Simulation summary

* orthorhombic HgMgSe4Sn2 (Imma), Imma configuration, 46% heteroatomic pairs: DFT-PBEsol DOS within ~0.4 eV of E_F 0.220 states/eV per atom, ΔE relative to the P2/m configuration 0.213 meV per atom
* orthorhombic CoFe2Ni4Pd (Pmma), superlattice with a 2 + 2 repeat: DFT-PBEsol DOS within ~0.4 eV of E_F 0.814 states/eV per atom, spin polarization near the Fermi level -56.89 %, maximum local spin moment 2.901 Bohr magnetons, magneto-crystalline anisotropy energy per atom (positive values indicate an easy axis) 0.013 meV per atom, magnetocrystalline anisotropy energy density (positive for an easy axis) 0.187 MJ/m³, m_L (most magnetic element) 0.054 Bohr magnetons
* orthorhombic BaSi (Pnma), neutral V_Ba, periodic cell with 32 atoms: DFT-HSE06 DOS within ~0.4 eV of E_F 0.286 states/eV per atom
* MnP-type PtSi: DFT-r2SCAN DOS within ~0.4 eV of E_F 0.228 states/eV per atom
* monoclinic S2Se4SnTiZr (Cm): rVV10 DOS within ~0.4 eV of E_F 0.222 states/eV per atom, max. Γ phonon freq. (computed cell) 308.7 1/cm
* tetragonal Ni15SbSn4 (P4/mmm), Bi_Sn (site 1 of 2), 25% Bi-doped: vdW-DF-cx (remark: doubtful: the average over energy may be far from the value at the Fermi level itself, and can even change the other way) DOS within ~0.4 eV of E_F 0.683 states/eV per atom
* Ti4Si2CN (P-3m1), Al substituting for Si, 1 in 8: DFT-r2SCAN DOS within ~0.4 eV of E_F 0.395 states/eV per atom
* orthorhombic C4Ge4Si6SnZr (Amm2): DFT-r2SCAN DOS within ~0.4 eV of E_F 0.236 states/eV per atom
* tetragonal Hg3NiTi8 (P4/mmm): MS1 DOS within ~0.4 eV of E_F 0.895 states/eV per atom
* trigonal Cu8In3Mg (P3m1), neutral V_In (next to 12 Cu, 3 In and 1 Mg), periodic cell with 36 atoms: DFT-r2SCAN DOS within ~0.4 eV of E_F 0.311 states/eV per atom
* cubic In2OY6 (Fm-3m), neutral V_In, periodic cell with 36 atoms: DFT-r2SCAN DOS within ~0.4 eV of E_F 0.934 states/eV per atom
* trigonal BaFeO6Pt (P-31c), FM spin arrangement: DFT-r2SCAN DOS within ~0.4 eV of E_F 0.421 states/eV per atom, spin polarization near the Fermi level 45.48 %, maximum local spin moment 2.371 Bohr magnetons